{"compound": "C3N3Cl3", "space_group": "C2/c", "method": "r²SCAN+rVV10", "elastic constant C46 [GPa]": 0.0}
{"compound": "Ga₂MgS₆Te", "space_group": "C2/c, #15", "method": "r²SCAN", "elastic constant C44 [GPa]": 29.5, "elastic constant C55 [GPa]": 23.2, "elastic constant C66 [GPa]": 24.6, "elastic constant C15 [GPa]": -0.7, "elastic constant C25 [GPa]": -2.7, "elastic constant C35 [GPa]": -0.6}
{"compound": "AsBaCuS₄", "space_group": "I4̄, #82", "method": "r²SCAN+rVV10", "elastic constant C16 [GPa]": 0.2}
{"compound": "Ba₃O₈P₂", "space_group": "P2₁/c, #14", "method": "r²SCAN", "elastic constant C46 [GPa]": 3.9}
{"compound": "Al₄Au₃La₂Ti", "space_group": "P4̄m2, #115", "method": "r²SCAN", "elastic constant C11 [GPa]": 135, "elastic constant C12 [GPa]": 66.2, "elastic constant C13 [GPa]": 76.5, "elastic constant C33 [GPa]": 137, "elastic constant C44 [GPa]": 45.0, "elastic constant C66 [GPa]": 39.7}
{"compound": "Y2RuGe2", "space_group": "C2/m", "method": "r²SCAN", "elastic constant C11 [GPa]": 165, "elastic constant C12 [GPa]": 73.6, "elastic constant C13 [GPa]": 53.1, "elastic constant C22 [GPa]": 183, "elastic constant C23 [GPa]": 71.3, "elastic constant C33 [GPa]": 194}
{"compound": "La6Ge3SeS2", "space_group": "C2/m", "method": "r²SCAN+rVV10", "elastic constant C11 [GPa]": 142, "elastic constant C12 [GPa]": 26.5, "elastic constant C13 [GPa]": 24.0, "elastic constant C22 [GPa]": 111, "elastic constant C23 [GPa]": 61.2, "elastic constant C33 [GPa]": 110}
{"compound": "STeZn₂", "space_group": "P4̄m2, #115", "method": "r²SCAN", "elastic constant C11 [GPa]": 110, "elastic constant C12 [GPa]": 26.9, "elastic constant C13 [GPa]": 48.4, "elastic constant C33 [GPa]": 84.4, "elastic constant C44 [GPa]": 38.2, "elastic constant C66 [GPa]": 18.9}
{"compound": "Br₆Rb₂V", "space_group": "Immm, #71", "method": "r²SCAN+U+rVV10", "elastic constant C44 [GPa]": 12.4, "elastic constant C55 [GPa]": 11.4, "elastic constant C66 [GPa]": 2.2}
{"compound": "Ag₂CaIn", "space_group": "Fm3̄m, #225", "method": "r²SCAN", "elastic constant C11 [GPa]": 77.1, "elastic constant C12 [GPa]": 54.0, "elastic constant C44 [GPa]": 27.6}
{"compound": "Gd₃La₁₃O₂₄", "space_group": "P1, #1", "method": "r²SCAN", "elastic constant C45 [GPa]": 8.6, "elastic constant C46 [GPa]": 0.9, "elastic constant C56 [GPa]": 0.4}
{"compound": "Ba₂O₉P₂Te", "space_group": "P1̄, #2", "method": "r²SCAN", "elastic constant C44 [GPa]": 33.0, "elastic constant C55 [GPa]": 30.5, "elastic constant C66 [GPa]": 15.7, "elastic constant C14 [GPa]": 6.3, "elastic constant C15 [GPa]": 0.4, "elastic constant C16 [GPa]": -0.4}
{"compound": "Sb₂Sc₆SeTe₃", "space_group": "C2/m, #12", "method": "r²SCAN", "elastic constant C11 [GPa]": 143, "elastic constant C12 [GPa]": 28.0, "elastic constant C13 [GPa]": 31.4, "elastic constant C22 [GPa]": 120, "elastic constant C23 [GPa]": 61.5, "elastic constant C33 [GPa]": 116}
{"compound": "Au₂Hf₂In", "space_group": "P4₂/mnm, #136", "method": "r²SCAN", "elastic constant C11 [GPa]": 206, "elastic constant C12 [GPa]": 107, "elastic constant C13 [GPa]": 112, "elastic constant C33 [GPa]": 240, "elastic constant C44 [GPa]": 72.0, "elastic constant C66 [GPa]": 68.3}
{"compound": "AgGaLa₂Se₅", "space_group": "Cmc2₁, #36", "method": "r²SCAN+rVV10", "elastic constant C44 [GPa]": 20.7, "elastic constant C55 [GPa]": 37.0, "elastic constant C66 [GPa]": 26.8}
{"compound": "As₂CaSrZn", "space_group": "Cmc2₁, #36", "method": "r²SCAN+rVV10", "elastic constant C44 [GPa]": 28.7, "elastic constant C55 [GPa]": 41.2, "elastic constant C66 [GPa]": 49.1}
{"compound": "CaLaMnO₆Ti", "space_group": "Pc, #7", "method": "r²SCAN+U", "elastic constant C44 [GPa]": 100, "elastic constant C55 [GPa]": 99.8, "elastic constant C66 [GPa]": -111, "elastic constant C15 [GPa]": -11.9, "elastic constant C25 [GPa]": 6.3, "elastic constant C35 [GPa]": -8.7}
{"compound": "Hf₂N₂O", "space_group": "I4/mmm, #139", "method": "r²SCAN", "elastic constant C11 [GPa]": 209, "elastic constant C12 [GPa]": 146, "elastic constant C13 [GPa]": 132, "elastic constant C33 [GPa]": 278, "elastic constant C44 [GPa]": 22.5, "elastic constant C66 [GPa]": 140}
{"compound": "Al₂CaO₆Si", "space_group": "Cc, #9", "method": "r²SCAN", "elastic constant C46 [GPa]": 11.9}
{"compound": "Al₁₀Rh₂Sr", "space_group": "Cmcm, #63", "method": "r²SCAN", "elastic constant C11 [GPa]": 216, "elastic constant C12 [GPa]": 59.5, "elastic constant C13 [GPa]": 57.7, "elastic constant C22 [GPa]": 226, "elastic constant C23 [GPa]": 53.6, "elastic constant C33 [GPa]": 207}
{"compound": "S₂Se₃Sr₆Te", "space_group": "C2/m, #12", "method": "r²SCAN+rVV10", "elastic constant C46 [GPa]": -5.4}
{"compound": "C₁₄H₁₈N₂O", "space_group": "P1̄, #2", "method": "r²SCAN+rVV10", "elastic constant C45 [GPa]": -0.8, "elastic constant C46 [GPa]": -0.3, "elastic constant C56 [GPa]": -3.0}
{"compound": "Nb2F13", "space_group": "P-1", "method": "r²SCAN+rVV10", "elastic constant C44 [GPa]": 8.4, "elastic constant C55 [GPa]": 7.6, "elastic constant C66 [GPa]": 9.0, "elastic constant C14 [GPa]": -1.2, "elastic constant C15 [GPa]": 2.6, "elastic constant C16 [GPa]": 1.2}
{"compound": "CaMoO₆Sr₂", "space_group": "Fm3̄m, #225", "method": "r²SCAN", "elastic constant C11 [GPa]": 264, "elastic constant C12 [GPa]": 58.3, "elastic constant C44 [GPa]": 29.2}
{"compound": "La₄RhSSe₂", "space_group": "P2/m, #10", "method": "r²SCAN+rVV10", "elastic constant C11 [GPa]": 93.5, "elastic constant C12 [GPa]": 54.2, "elastic constant C13 [GPa]": 48.6, "elastic constant C22 [GPa]": 121, "elastic constant C23 [GPa]": 59.5, "elastic constant C33 [GPa]": 107}
{"compound": "wurtsalt N₂ZnZr", "method": "r²SCAN", "elastic constant C11 [GPa]": 364, "elastic constant C12 [GPa]": 137, "elastic constant C13 [GPa]": 93.7, "elastic constant C33 [GPa]": 361, "elastic constant C44 [GPa]": 55.5, "elastic constant C14 [GPa]": 5.8}
{"compound": "Ba3Zn2In9", "space_group": "Immm", "method": "r²SCAN", "elastic constant C44 [GPa]": 23.6, "elastic constant C55 [GPa]": 18.9, "elastic constant C66 [GPa]": 25.4}
{"compound": "Te2SO7", "space_group": "Pmn21", "method": "r²SCAN+rVV10", "elastic constant C44 [GPa]": 27.6, "elastic constant C55 [GPa]": 21.6, "elastic constant C66 [GPa]": 29.3}
{"compound": "As₃O₉Y", "space_group": "Cc, #9", "method": "r²SCAN", "elastic constant C11 [GPa]": 75.8, "elastic constant C12 [GPa]": 23.4, "elastic constant C13 [GPa]": 13.0, "elastic constant C22 [GPa]": 56.2, "elastic constant C23 [GPa]": 21.0, "elastic constant C33 [GPa]": 39.7}
{"compound": "Ag₂Se₈Sn₃", "space_group": "C2/m, #12", "method": "r²SCAN+rVV10", "elastic constant C11 [GPa]": 55.0, "elastic constant C12 [GPa]": 30.3, "elastic constant C13 [GPa]": 42.0, "elastic constant C22 [GPa]": 106, "elastic constant C23 [GPa]": 41.8, "elastic constant C33 [GPa]": 92.3}
{"compound": "SrIn2O4", "space_group": "Pnma", "method": "r²SCAN", "elastic constant C44 [GPa]": 70.6, "elastic constant C55 [GPa]": 70.0, "elastic constant C66 [GPa]": 62.5}
{"compound": "RhTi2Se4", "space_group": "C2/m", "method": "r²SCAN", "elastic constant C44 [GPa]": 57.0, "elastic constant C55 [GPa]": 55.5, "elastic constant C66 [GPa]": 44.7, "elastic constant C15 [GPa]": -6.7, "elastic constant C25 [GPa]": 10.3, "elastic constant C35 [GPa]": 16.0}